First-principles data

## tetragonal SrLiBi (#109)
DFT-PBEsol results
softest optical mode frequency at q = 0 (negative if unstable): 47.03 cm^-1

## monoclinic Cl (#14), at 1.5 GPa
HSE06+D3 results
softest optical mode frequency at q = 0 (negative if unstable): 71.20 cm^-1

## monoclinic Y6C3Se2S (#12), at 1.5 GPa
DFT (r2SCAN) results
softest optical mode frequency at q = 0 (negative if unstable): 125.9 cm^-1

## Pt5Au (P4/mmm), -2.4% biaxial strain in the (001) plane
DFT (r2SCAN) results
softest optical mode frequency at q = 0 (negative if unstable): 35.02 cm^-1

## tetragonal Pd4Se (#114), (001) biaxial strain, ε_∥ = -3%, ε_⊥ = 0
DFT-PBEsol results
softest optical mode frequency at q = 0 (negative if unstable): 74.62 cm^-1

## rhombohedral TlNiF6 (#148)
DFT (r2SCAN) results
softest optical mode frequency at q = 0 (negative if unstable): -702.4 cm^-1

## Zr2CuSn (P4/mmm)
HSE12s results
softest optical mode frequency at q = 0 (negative if unstable): 91.60 cm^-1

## Y2AuGe (Amm2)
PET-OMAD-S (machine-learned potential) results
softest optical mode frequency at q = 0 (negative if unstable): 87.18 cm^-1

## tetragonal Cs2RbTlCl4 (#139), -2% [001] uniaxial strain
PBEsol+D3(BJ) results
softest optical mode frequency at q = 0 (negative if unstable): -35.87 cm^-1

## hexagonal FeGa2Si (#194), biaxial ε_∥ = -3.6%, (0001) plane
hybrid DFT (HSE06) results
softest optical mode frequency at q = 0 (negative if unstable): 114.5 cm^-1

## Sc3BiSeTe5 (Cm), +2% biaxial strain in the (100) plane, other dimensions held
rVV10 results
softest optical mode frequency at q = 0 (negative if unstable): 38.11 cm^-1

## tetragonal ordered PbS0.25Se0.5Te0.25 (#123), (001) biaxial strain, ε_∥ = +1%, ε_⊥ = 0
GFN1-xTB (tight binding) results
softest optical mode frequency at q = 0 (negative if unstable): -162.4 cm^-1

## Hg2Zn4S3Se3 (P3m1), -1% uniaxial strain along [0001]
hybrid DFT (HSE06) results
softest optical mode frequency at q = 0 (negative if unstable): 22.89 cm^-1

## orthorhombic CuGaO2 (#33)
DFT-PBEsol results
softest optical mode frequency at q = 0 (negative if unstable): 60.48 cm^-1

## rhombohedral LuCuO2 (#166), biaxial ε_∥ = -1%, (10-10) plane
DFT-PBEsol results
softest optical mode frequency at q = 0 (negative if unstable): 108.6 cm^-1

## Ti6Ga2C (Fm-3m)
DFT-PBEsol results
softest optical mode frequency at q = 0 (negative if unstable): 110.8 cm^-1